DFT results

| formula | symmetry | theory | result |
|---|---|---|---|
| Ni₂Pd₂Pt₅ | C2/m | r2SCAN | absolute value of the spin moment μ_S at the Ni site (SOC included) 1.10 μB; absolute value of the spin moment μ_S at the Pd site (SOC included) 0.20 μB; absolute value of the spin moment μ_S at the Pt site (SOC included) 0.22 μB; spin contribution to the total magnetic moment with SOC 3.53 μB per formula unit |
| Fr₂RbRuF₆ | Fm3̄m | r2SCAN | absolute value of the spin moment μ_S at the Ru site (SOC included) 0.64 μB; spin contribution to the total magnetic moment with SOC 0.99 μB per formula unit |
| Na₃Ac₃US₈ | R3̄m | r2SCAN+rVV10 | absolute value of the spin moment μ_S at the U site (SOC included) 1.78 μB; spin contribution to the total magnetic moment with SOC 1.89 μB per formula unit |
| AmSbO₄ | P2₁/c | r2SCAN | absolute value of the spin moment μ_S at the Am site (SOC included) 5.22 μB |
| Cm₂(C₂O₄)₃·6H₂O | P1̄ | r2SCAN+rVV10 | Cm spin moment magnitude (with SOC) 6.34 μB |
| CeAc(BO₃)₂ | C2/c | r2SCAN+U | absolute value of the spin moment μ_S at the Ce site (SOC included) 0.94 μB; spin contribution to the total magnetic moment with SOC 0.99 μB per formula unit |
| FeIrO4 | I41md | r2SCAN+U | absolute value of the spin moment μ_S at the Fe site (SOC included) 3.88 μB; absolute value of the spin moment μ_S at the Ir site (SOC included) 0.39 μB |
| PuZrF₇ | P2₁ | r2SCAN+U | absolute value of the spin moment μ_S at the Pu site (SOC included) 4.24 μB; spin contribution to the total magnetic moment with SOC 4.86 μB per formula unit |
| NiThF₆ | Fm3̄m | r2SCAN+U | absolute value of the spin moment μ_S at the Ni site (SOC included) 1.76 μB |
| Cs3LiPu2Cl9 | P-3m1 | r2SCAN+rVV10 | absolute value of the spin moment μ_S at the Pu site (SOC included) 4.87 μB; spin contribution to the total magnetic moment with SOC 10.72 μB per formula unit |
| Gd₂O₂IBr | P4mm | r2SCAN+rVV10 | absolute value of the spin moment μ_S at the Gd site (SOC included) 6.82 μB |
| NaLi₄Pa₃Se₈ | R3̄m | r2SCAN | absolute value of the spin moment μ_S at the Pa site (SOC included) 1.01 μB; spin contribution to the total magnetic moment with SOC 3.77 μB per formula unit |
| Li₃Ce₃HfS₈ | R3̄m | r2SCAN | absolute value of the spin moment μ_S at the Ce site (SOC included) 0.98 μB |
| NiPd₂Pt₉ | P4/mmm | r2SCAN | absolute value of the spin moment μ_S at the Ni site (SOC included) 1.06 μB |
| Zr₂CoPt | Pmc2₁ | r2SCAN | absolute value of the spin moment μ_S at the Co site (SOC included) 0.92 μB |
| NiTe₆O₁₃ | R3̄ | r2SCAN+U | absolute value of the spin moment μ_S at the Ni site (SOC included) 1.72 μB |
| MnAl2I2Cl6 | C2/m | r2SCAN+U+rVV10 | absolute value of the spin moment μ_S at the Mn site (SOC included) 4.49 μB |
| Sr₂BiOsO₆ | C2/m | r2SCAN | absolute value of the spin moment μ_S at the Os site (SOC included) 1.31 μB |
| WCr₅ | Cmmm | r2SCAN | absolute value of the spin moment μ_S at the W site (SOC included) 0.73 μB; spin contribution to the total magnetic moment with SOC 0.17 μB per formula unit |
| Bi₄CoFe₃O₈(AsO₄)₄ | P1̄ | r2SCAN+U | absolute value of the spin moment μ_S at the Co site (SOC included) 2.03 μB; absolute value of the spin moment μ_S at the Fe site (SOC included) 3.94 μB |
| PbMoCl₆ | C2/c | r2SCAN+U+rVV10 | absolute value of the spin moment μ_S at the Mo site (SOC included) 1.42 μB |
| KPuF₆ | P3̄1c | r2SCAN+U | absolute value of the spin moment μ_S at the Pu site (SOC included) 2.51 μB; spin contribution to the total magnetic moment with SOC 2.85 μB per formula unit |
| Na₂CaNpO₄ | P2/m | r2SCAN+U | absolute value of the spin moment μ_S at the Np site (SOC included) 2.44 μB; spin contribution to the total magnetic moment with SOC 2.87 μB per formula unit |
| TlCdMoF₆ | P3̄1c | r2SCAN+U | absolute value of the spin moment μ_S at the Mo site (SOC included) 1.76 μB; spin contribution to the total magnetic moment with SOC 3.00 μB per formula unit |
| Bi₂₅FeO₃₉ | P1 | r2SCAN+U | absolute value of the spin moment μ_S at the Fe site (SOC included) 3.75 μB; spin contribution to the total magnetic moment with SOC 4.99 μB per formula unit |
| Li₄CuPu₃S₈ | R3̄m | r2SCAN | absolute value of the spin moment μ_S at the Cu site (SOC included) 0.21 μB; absolute value of the spin moment μ_S at the Pu site (SOC included) 4.14 μB; spin contribution to the total magnetic moment with SOC 12.53 μB per formula unit |
| MnPt₄Cu₃ | I4/mmm | r2SCAN | absolute value of the spin moment μ_S at the Mn site (SOC included) 3.92 μB |
| Ra₂Cu₂US₅ | C2/m | r2SCAN | absolute value of the spin moment μ_S at the U site (SOC included) 1.81 μB |
| K₂MgU₂Te₆ | C2/m | r2SCAN+rVV10 | absolute value of the spin moment μ_S at the U site (SOC included) 2.06 μB; spin contribution to the total magnetic moment with SOC 3.83 μB per formula unit |
| K₃Ce₃PuS₈ | R3̄m | r2SCAN+rVV10 | absolute value of the spin moment μ_S at the Ce site (SOC included) 0.82 μB; absolute value of the spin moment μ_S at the Pu site (SOC included) 4.23 μB; spin contribution to the total magnetic moment with SOC 6.82 μB per formula unit |
| Ba₂PaNpO₆ | Fm3̄m | r2SCAN | absolute value of the spin moment μ_S at the Pa site (SOC included) 0.58 μB; absolute value of the spin moment μ_S at the Np site (SOC included) 2.51 μB; spin contribution to the total magnetic moment with SOC 3.81 μB per formula unit |
| NpNBr | R3̄m | r2SCAN+rVV10 | absolute value of the spin moment μ_S at the Np site (SOC included) 2.34 μB |